First-principles data

Formula & Space group & Method & Result \\
\hline
Sc$_3$AlO$_6$ & No. 148 & AM05 & unit cell volume (hexagonal axes) 658.2 Å³; number of formula units Z 6 \\
YUPd$_6$ & No. 123 & r2SCAN & volume of the unit cell (Z = 1) 138.8 Å³ \\
Ba2PbO4 & Pbam & PBEsol & conventional cell volume 245.5 Å³; number of formula units Z 2 \\
CaCdZn & No. 194 & r2SCAN & cell volume 141.8 Å³; number of atoms in the cell 6; volume per atom 23.64 Å³ \\